Computed values

DFT-PBEsol predicts that hexagonal Cs2Zn2SbP [P-6m2] has a conventional cell volume of 189.3 Å³ and a number of formula units Z of 1.

PET-OMat-S (machine-learned potential) predicts that orthorhombic TaW2C [Cmmm] has a unit cell volume (8 atoms) of 115.1 Å³.

rev-vdW-DF2 gives tetragonal Ti3Rh2Pt [P4/mmm] a unit cell volume (6 atoms) of 89.40 Å³.

SG4 predicts that cubic MgYPdRh [F-43m] has a unit cell volume of 283.4 Å³ and a number of atoms in the cell of 16.

PBE+U gives monoclinic VBiO2F2 [C2/c] a volume of the unit cell of 351.1 Å³, a number of formula units Z of 4 and a volume per atom of 14.63 Å³.

DFT (r2SCAN) predicts that trigonal Zr4O2N3 [P-3m1] has a cell volume (9 atoms) of 116.5 Å³ and a volume per atom of 12.94 Å³.

MS-PBEl predicts that NaLiH2S2 [C2] has a cell volume of 236.2 Å³, a number of formula units Z of 2 and a volume per atom of 19.68 Å³.

DFT-PBEsol gives Cd3SSe2 [Cm] a cell volume of 323.4 Å³ and a number of atoms in the cell of 12.

vdW-DF3-opt2 predicts that monoclinic KTa2RuTe3 [Pm] has a volume of the unit cell of 371.7 Å³ and a number of atoms in the cell of 14.

PBE+D3 gives α-Ti a volume of the unit cell of 33.00 Å³ and a number of atoms in the cell of 2.

DFT-PBEsol predicts that trigonal TiTa2AlCo8 [P3m1] has a cell volume V (12 atoms) of 143.5 Å³.

DFT (r2SCAN) predicts that cubic ordered Cu3Ta0.5Nb0.5Se4 [F-43m] has a volume of the unit cell of 1455 Å³ and a number of atoms in the cell of 64.

DFT (r2SCAN) gives tetragonal WRuCo2 [P4/mmm] a conventional cell volume (4 atoms) of 49.05 Å³.

DFT-PBEsol predicts that NiAs-type MgTe has a conventional cell volume (Z = 2) of 103.1 Å³.

DFT (r2SCAN) gives tetragonal Ni12AlSi3 [P4/mmm] a unit cell volume (16 atoms) of 168.5 Å³.

HSE06+D3 predicts that NaSnP [P63mc] has a volume of the unit cell of 142.7 Å³ and a number of formula units Z of 2.

r²SCAN+rVV10 gives monoclinic Ra2LaAg5S6 [C2/m] a unit-cell volume of 675.9 Å³ and a number of atoms in the cell of 28.

EAM (force field) gives AlW2 [Fmmm] (remark: doubtful: it relaxed to a cell whose proportions differ from the given one's by over 8%) a cell volume V of 200.6 Å³, a number of atoms in the cell of 12 and a volume per atom of 16.71 Å³.

PET-OMat-S (machine-learned potential) predicts that orthorhombic Ti2TaRu3Ge3 [Amm2] has a conventional cell volume of 276.1 Å³ and a number of atoms in the cell of 18.

vdW-DF3-opt2 gives trigonal CuNb8Si2S16F6 [P-3m1] a volume of the conventional unit cell of 613.5 Å³ and a number of atoms in the cell of 33.

DFT (r2SCAN) predicts that tetragonal AgZnAsO4 [I-4] has a unit-cell volume of 204.8 Å³ and a number of atoms in the cell of 14.

DFT-PBEsol predicts that Pa4S7O [P-43m] has a volume of the unit cell (12 atoms) of 249.1 Å³.

DFT (r2SCAN) predicts that hexagonal RbPb(CO3)F [P-6m2] has a unit cell volume of 120.3 Å³, a number of atoms in the cell of 7 and a volume per atom of 17.19 Å³.

DFT-PBE predicts that Sr2ZrTiO6 [I4/m] has a cell volume V of 262.7 Å³ and a number of formula units Z of 2.

MACE-MPA-0 (machine-learned potential) gives PdCo3 [Pm-3m] a unit-cell volume (4 atoms) of 48.63 Å³ and a volume per atom of 12.16 Å³.

r²SCAN+rVV10 predicts that monoclinic Mg3In2Cl8 [C2/m] has a unit cell volume (Z = 2) of 698.4 Å³.

r²SCAN+rVV10 predicts that orthorhombic Rb4S3 [Pmmm] has a volume of the conventional unit cell (7 atoms) of 275.9 Å³ and a volume per atom of 39.42 Å³.

DFT-PBEsol predicts that monoclinic HfGePbO6 [P2] has a volume of the conventional unit cell (Z = 1) of 196.9 Å³.

DFT-PBEsol predicts that orthorhombic LiAuTe [Cmcm] (remark: doubtful) has a volume of the unit cell of 273.4 Å³ and a number of formula units Z of 4.

r²SCAN+U predicts that α′-NaV2O5 has a cell volume (16 atoms) of 194.7 Å³.

DFT (LDA) gives B2 YRh a unit cell volume (2 atoms) of 37.82 Å³ and a volume per atom of 18.91 Å³.

HISS predicts that Cd2SiO4 [Pbam] has a volume of the conventional unit cell (Z = 2) of 147.8 Å³ and a volume per atom of 10.56 Å³.